Simulation summary

SrNiRhAs$_{2}$ in P4/nmm, #129 by r2SCAN -> electronic DOS at the Fermi energy 0.68 per eV per atom
V4ZnInC2 in P-6m2 by r2SCAN -> electronic DOS at the Fermi energy 0.46 per eV per atom
BaTaSe3 in P63/mmc by r²SCAN+rVV10 -> electronic DOS at the Fermi energy 0.25 per eV per atom
La$_{2}$AlSi$_{3}$ in Imm2, #44 by r2SCAN -> electronic DOS at the Fermi energy 0.33 per eV per atom
TaFe$_{4}$Pd in F-43m, #216 by r2SCAN -> electronic DOS at the Fermi energy 0.33 per eV per atom
Pd$_{9}$Au$_{2}$Sb in P4/mmm, #123 by r2SCAN -> electronic DOS at the Fermi energy 0.75 per eV per atom
ZrGa$_{2}$Al$_{6}$ in C2/m, #12 by r2SCAN -> electronic DOS at the Fermi energy 0.34 per eV per atom
RhPt in R-3m, #166 by r2SCAN -> electronic DOS at the Fermi energy 1.64 per eV per atom
La$_{2}$NiAu in P2$_{1}$/m, #11 by r2SCAN -> electronic DOS at the Fermi energy 0.79 per eV per atom
Zr$_{2}$SiAsSe$_{2}$ in P-4m2, #115 by r²SCAN+rVV10 -> electronic DOS at the Fermi energy 0.32 per eV per atom
Sc$_{2}$BiTe in R3m, #160 by r²SCAN+rVV10 -> electronic DOS at the Fermi energy 0.48 per eV per atom
Hf4RhZn3 in P4/mmm by r2SCAN -> electronic DOS at the Fermi energy 0.38 per eV per atom
Ba$_{2}$IrO$_{4}$ in I4$_{1}$/acd, #142 by r2SCAN -> electronic DOS at the Fermi energy 0.33 per eV per atom
Ca$_{3}$Mg$_{2}$Ni$_{13}$ in R-3m, #166 by r2SCAN -> electronic DOS at the Fermi energy 0.71 per eV per atom
CaFeCoAs2 in I-4m2 by r2SCAN -> electronic DOS at the Fermi energy 0.49 per eV per atom
fluorite-type CuAl2 in Fm-3m by r2SCAN -> electronic DOS at the Fermi energy 0.27 per eV per atom
Cr$_{3}$RuRh$_{6}$ in P2$_{1}$/m, #11 by r2SCAN -> electronic DOS at the Fermi energy 0.93 per eV per atom
Mn$_{3}$Cr$_{3}$Te$_{8}$ in R-3m, #166 by r²SCAN+rVV10 -> electronic DOS at the Fermi energy 0.21 per eV per atom
YCoPdGe2 in I-4m2 by r2SCAN -> electronic DOS at the Fermi energy 0.37 per eV per atom
Y$_{2}$PtCuGa$_{4}$ in Amm2, #38 by r2SCAN -> electronic DOS at the Fermi energy 0.27 per eV per atom
MnPt$_{9}$Ga$_{2}$ in P4/mmm, #123 by r2SCAN -> electronic DOS at the Fermi energy 0.79 per eV per atom
Tb$_{2}$Pd$_{2}$Sn in P4/mbm, #127 by r2SCAN -> electronic DOS at the Fermi energy 0.50 per eV per atom
Sc$_{4}$SiS$_{2}$ in Cmcm, #63 by r2SCAN -> electronic DOS at the Fermi energy 0.66 per eV per atom
Ta$_{5}$Ga$_{2}$Ge in I4/mcm, #140 by r2SCAN -> electronic DOS at the Fermi energy 0.41 per eV per atom
CrPd$_{5}$Cu$_{2}$ in Pbam, #55 by r2SCAN -> electronic DOS at the Fermi energy 0.53 per eV per atom
Gd$_{3}$Pt$_{4}$ in R-3, #148 by r2SCAN -> electronic DOS at the Fermi energy 0.36 per eV per atom
CsAg$_{2}$RuBr$_{8}$ in P-1, #2 by r²SCAN+rVV10 -> electronic DOS at the Fermi energy 0.35 per eV per atom
AgZn$_{2}$Al$_{6}$ in C2/c, #15 by r2SCAN -> electronic DOS at the Fermi energy 0.34 per eV per atom
MgZn$_{4}$Al$_{2}$ in I4/mmm, #139 by r2SCAN -> electronic DOS at the Fermi energy 0.27 per eV per atom
La4BiSb2Se in P2/m by r²SCAN+rVV10 -> electronic DOS at the Fermi energy 0.30 per eV per atom
ScZr2Ru5B2 in P4/mbm by r2SCAN -> electronic DOS at the Fermi energy 0.62 per eV per atom
Pd$_{2}$AgTl in P4/mmm, #123 by r2SCAN -> electronic DOS at the Fermi energy 0.15 per eV per atom